DFT results

r2SCAN gives rhombohedral AgAuSn2 [R3m, No. 160] a 4d orbital population per Ag atom (occupied states) of 9.8, an occupied Ag 4d band center relative to the Fermi level of -4.90 eV, a 5d orbital population per Au atom (occupied states) of 9.6, an occupied Au 5d band center relative to the Fermi level of -5.18 eV, a 5s orbital population per Sn atom (occupied states) of 1.7 and an occupied Sn 5s band center relative to the Fermi level of -7.12 eV. r2SCAN predicts that orthorhombic LaScPt2 [Amm2, No. 38] has a 5d orbital population per La atom (occupied states) of 2.3, an occupied La 5d band center relative to the Fermi level of -3.04 eV, a 4f orbital population per La atom (occupied states) of 0.2, an occupied La 4f band center relative to the Fermi level of -2.52 eV, a 3d orbital population per Sc atom (occupied states) of 1.6 and an occupied Sc 3d band center relative to the Fermi level of -2.24 eV. r2SCAN predicts that orthorhombic Nb3Ni4Ge4 [Immm, No. 71] has a 4d orbital population per Nb atom (occupied states) of 4.4, an occupied Nb 4d band center relative to the Fermi level of -2.75 eV, a 3d orbital population per Ni atom (occupied states) of 8.9, an occupied Ni 3d band center relative to the Fermi level of -2.42 eV, a 4s orbital population per Ge atom (occupied states) of 1.3 and an occupied Ge 4s band center relative to the Fermi level of -9.97 eV. r2SCAN gives Y2PdPtSb2 [Pm] a 5s orbital population per Sb atom (occupied states) of 1.5, an occupied Sb 5s band center relative to the valence band maximum of -10.14 eV, a 5p orbital population per Sb atom (occupied states) of 3.7 and an occupied Sb 5p band center relative to the valence band maximum of -3.33 eV. r²SCAN+rVV10 predicts that Tl3Cr2PaSe6 [C2/m] has a 5f orbital population per Pa atom (occupied states) of 1.7, an occupied Pa 5f band center relative to the Fermi level of -1.83 eV, a 4p orbital population per Se atom (occupied states) of 4.5 and an occupied Se 4p band center relative to the Fermi level of -3.54 eV. r²SCAN+rVV10 predicts that monoclinic niobium oxide dibromide [C2, No. 5] has a 4d orbital population per Nb atom (occupied states) of 3.2, an occupied Nb 4d band center relative to the valence band maximum of -3.22 eV, a 2p orbital population per O atom (occupied states) of 4.7, an occupied O 2p band center relative to the valence band maximum of -4.02 eV, a 4p orbital population per Br atom (occupied states) of 5.2 and an occupied Br 4p band center relative to the valence band maximum of -2.99 eV. r²SCAN+U+rVV10 gives monoclinic CrO(AsO4) [P21/c, No. 14] a 3d orbital population per Cr atom (occupied states) of 3.9, an occupied Cr 3d band center relative to the valence band maximum of -3.94 eV, a 4s orbital population per As atom (occupied states) of 0.5, an occupied As 4s band center relative to the valence band maximum of -8.99 eV, a 4p orbital population per As atom (occupied states) of 1.1 and an occupied As 4p band center relative to the valence band maximum of -5.19 eV. r²SCAN+rVV10 gives monoclinic K3La2HoTe6 [C2/m, No. 12] a 5s orbital population per Te atom (occupied states) of 1.7, an occupied Te 5s band center relative to the valence band maximum of -9.78 eV, a 5p orbital population per Te atom (occupied states) of 4.8 and an occupied Te 5p band center relative to the valence band maximum of -1.38 eV. r2SCAN gives hexagonal Tl3NbF8 [P63mc, No. 186] a 2p orbital population per F atom (occupied states) of 5.5 and an occupied F 2p band center relative to the valence band maximum of -3.28 eV. r2SCAN predicts that Zr3Ti3SiAs2 [P-62m] has a 4d orbital population per Zr atom (occupied states) of 3.3, an occupied Zr 4d band center relative to the Fermi level of -2.21 eV, a 3d orbital population per Ti atom (occupied states) of 2.9, an occupied Ti 3d band center relative to the Fermi level of -1.76 eV, a 3p orbital population per Si atom (occupied states) of 3.1 and an occupied Si 3p band center relative to the Fermi level of -3.29 eV. r2SCAN gives tetragonal Nb2CrPt9 [P4/mmm, No. 123] a 4d orbital population per Nb atom (occupied states) of 4.0, an occupied Nb 4d band center relative to the Fermi level of -4.15 eV, a 3d orbital population per Cr atom (occupied states) of 4.9, an occupied Cr 3d band center relative to the Fermi level of -1.67 eV, a 5d orbital population per Pt atom (occupied states) of 8.9 and an occupied Pt 5d band center relative to the Fermi level of -3.99 eV. r2SCAN predicts that tetragonal LaNi2SbAs [P4/nmm, No. 129] has a 4p orbital population per As atom (occupied states) of 3.6 and an occupied As 4p band center relative to the Fermi level of -3.98 eV. r2SCAN predicts that hexagonal RhNb3Se6 [P6322, No. 182] has a 4d orbital population per Rh atom (occupied states) of 8.1, an occupied Rh 4d band center relative to the Fermi level of -3.05 eV, a 4d orbital population per Nb atom (occupied states) of 4.2, an occupied Nb 4d band center relative to the Fermi level of -3.06 eV, a 4p orbital population per Se atom (occupied states) of 4.3 and an occupied Se 4p band center relative to the Fermi level of -4.10 eV. r2SCAN predicts that BiNbO4 [P-1] has a 6s orbital population per Bi atom (occupied states) of 1.8, an occupied Bi 6s band center relative to the valence band maximum of -7.93 eV, a 6p orbital population per Bi atom (occupied states) of 1.2, an occupied Bi 6p band center relative to the valence band maximum of -3.66 eV, a 4d orbital population per Nb atom (occupied states) of 2.5 and an occupied Nb 4d band center relative to the valence band maximum of -3.96 eV. r²SCAN+rVV10 predicts that orthorhombic Y3BiSe6 [Cmc21, No. 36] has a 4d orbital population per Y atom (occupied states) of 1.8, a 6s orbital population per Bi atom (occupied states) of 1.9, an occupied Bi 6s band center relative to the valence band maximum of -10.48 eV, a 6p orbital population per Bi atom (occupied states) of 2.3, a 4p orbital population per Se atom (occupied states) of 4.7 and an occupied Se 4p band center relative to the valence band maximum of -2.22 eV. r²SCAN+rVV10 predicts that triclinic C20H12N2O4Pb [P-1, No. 2] has a 6p orbital population per Pb atom (occupied states) of 1.0, an occupied Pb 6p band center relative to the valence band maximum of -2.48 eV, a 2p orbital population per C atom (occupied states) of 2.7, an occupied C 2p band center relative to the valence band maximum of -5.08 eV, a 2p orbital population per O atom (occupied states) of 4.7 and an occupied O 2p band center relative to the valence band maximum of -2.91 eV. r²SCAN+rVV10 gives EuAl2Te4 [P4/nbm] a 5p orbital population per Te atom (occupied states) of 4.4 and an occupied Te 5p band center relative to the valence band maximum of -3.32 eV. r2SCAN predicts that monoclinic Y2Ir2Cu [C2/c, No. 15] has a 4d orbital population per Y atom (occupied states) of 2.0, an occupied Y 4d band center relative to the Fermi level of -2.68 eV, a 5d orbital population per Ir atom (occupied states) of 8.2, an occupied Ir 5d band center relative to the Fermi level of -2.61 eV, a 3d orbital population per Cu atom (occupied states) of 9.7 and an occupied Cu 3d band center relative to the Fermi level of -2.83 eV. r2SCAN predicts that monoclinic La3PtCu [C2/m, No. 12] has a 5d orbital population per La atom (occupied states) of 2.2, an occupied La 5d band center relative to the Fermi level of -1.68 eV, a 4f orbital population per La atom (occupied states) of 0.1, an occupied La 4f band center relative to the Fermi level of -1.80 eV, a 5d orbital population per Pt atom (occupied states) of 8.9 and an occupied Pt 5d band center relative to the Fermi level of -3.54 eV. r2SCAN predicts that orthorhombic Li2CuCl3 [Imm2, No. 44] has a 3d orbital population per Cu atom (occupied states) of 9.9, an occupied Cu 3d band center relative to the valence band maximum of -0.57 eV, a 3p orbital population per Cl atom (occupied states) of 5.7 and an occupied Cl 3p band center relative to the valence band maximum of -4.37 eV. r2SCAN gives rhombohedral La3Zn2Al7 [R-3m, No. 166] a 5d orbital population per La atom (occupied states) of 2.5, an occupied La 5d band center relative to the Fermi level of -2.20 eV, a 4f orbital population per La atom (occupied states) of 0.2, an occupied La 4f band center relative to the Fermi level of -1.53 eV, a 3d orbital population per Zn atom (occupied states) of 9.9 and an occupied Zn 3d band center relative to the Fermi level of -8.03 eV. r²SCAN+rVV10 gives tetragonal Cs2RbSn2I7 [I4/mmm, No. 139] a 5p orbital population per Cs atom (occupied states) of 6.0, an occupied Cs 5p band center relative to the valence band maximum of -9.10 eV, a 4p orbital population per Rb atom (occupied states) of 6.0, an occupied Rb 4p band center relative to the valence band maximum of -12.07 eV, a 5s orbital population per Sn atom (occupied states) of 1.9 and an occupied Sn 5s band center relative to the valence band maximum of -6.26 eV. r2SCAN predicts that ThCu2Sn2 [P4/nmm] has a 5s orbital population per Sn atom (occupied states) of 1.4, an occupied Sn 5s band center relative to the Fermi level of -8.14 eV, a 5p orbital population per Sn atom (occupied states) of 3.0 and an occupied Sn 5p band center relative to the Fermi level of -3.48 eV. r2SCAN predicts that cubic YbIn [Pm-3m, No. 221] has a 5d orbital population per Yb atom (occupied states) of 1.8, an occupied Yb 5d band center relative to the Fermi level of -2.87 eV, a 4f orbital population per Yb atom (occupied states) of 13.8, an occupied Yb 4f band center relative to the Fermi level of -0.34 eV, a 5s orbital population per In atom (occupied states) of 1.0 and an occupied In 5s band center relative to the Fermi level of -5.63 eV.